First-principles data

| Formula | Space group | Case | Theory | Mean distance from Sb to its 4 nearest neighbours [Å] |
|---|---|---|---|---|
| In4P2SbAs | Pmm2 | superlattice period 2 + 2 | DFT (PBEsol) | 2.768 |